| Crystal | Symmetry | System | Method | Result |
|---|---|---|---|---|
| CaMgP₂Sr | - | film, in (110) orientation,, ~8 Å thick, indexed on the ordered crystal's axes, outermost Ca replaced by Hg | PBEsol | CBM depth below vacuum 3.06 eV |
| CaIr₂O₉Sr₃ | P2₁/c | - | r2SCAN | Curie point Tc 242 K; T_MFA 588 K; Curie–Weiss temperature 588 K; magnon bandwidth 304 meV |